{"formula": "GaAl4P5", "sg": "No. 82", "xc": "SevenNet-0 (machine-learned potential)", "conventional cell volume (20 atoms) [Å³]": 417.4}
{"formula": "TmPd5In4", "sg": "R-3m", "xc": "PBE", "unit cell volume (hexagonal axes, 30 atoms) [Å³]": 554.4, "volume per atom [Å³]": 18.48}
{"formula": "Mn2P", "sg": "P4/nmm", "xc": "r2SCAN+rVV10", "cell volume [Å³]": 75.48, "number of atoms in the cell": 6}
{"formula": "Sc3AlInN5", "sg": "No. 8", "xc": "PET-MAD-S 1.6 (machine-learned potential)", "unit cell volume [Å³]": 219.8, "number of formula units Z": 2, "volume per atom [Å³]": 10.99}
{"formula": "PbSi3", "sg": "No. 12", "xc": "PET-OMat-S (machine-learned potential)", "volume of the unit cell [Å³]": 396.7, "number of atoms in the cell": 16}
{"formula": "TcClF3", "sg": "No. 7", "xc": "r2SCAN+rVV10", "unit cell volume (Z = 2) [Å³]": 167.1, "volume per atom [Å³]": 16.71}
{"formula": "NbPtIr4", "sg": "No. 216", "xc": "AM05", "unit-cell volume [Å³]": 370.5, "number of atoms in the cell": 24, "volume per atom [Å³]": 15.44}
{"formula": "rock-salt tin(II) sulfide", "sg": "No. 225", "xc": "optB88-vdW", "conventional cell volume (8 atoms) [Å³]": 207.8}
{"formula": "Ca2EuSbBr3", "sg": "No. 123", "xc": "r2SCAN+rVV10", "volume of the conventional unit cell (7 atoms) [Å³]": 231.9, "volume per atom [Å³]": 33.13}
{"formula": "Ti6Co5Ir", "sg": "Immm", "xc": "PBEsol", "unit-cell volume [Å³]": 314.7, "number of atoms in the cell": 24}
{"formula": "rock-salt gallium(III) phosphide", "sg": "No. 225", "xc": "LDA", "volume of the conventional unit cell [Å³]": 130.8, "number of atoms in the cell": 8}
{"formula": "HfZr2N", "sg": "C2", "xc": "HSE06", "unit-cell volume [Å³]": 286.6, "number of formula units Z": 4}
{"formula": "Li3Sc3Nb2C4", "sg": "No. 164", "xc": "PBEsol", "volume of the unit cell (Z = 1) [Å³]": 184.2}
{"formula": "PdGaSn", "sg": "No. 216", "xc": "PBEsol", "volume of the unit cell [Å³]": 236.1, "number of atoms in the cell": 12}
{"formula": "ZrAg2Sn", "sg": "No. 225", "xc": "HSE06", "cell volume V [Å³]": 315.7, "number of formula units Z": 4, "volume per atom [Å³]": 19.73}
{"formula": "tantalum tetratelluride", "sg": "No. 124", "xc": "r²SCAN", "unit cell volume (10 atoms) [Å³]": 303.0, "volume per atom [Å³]": 30.30}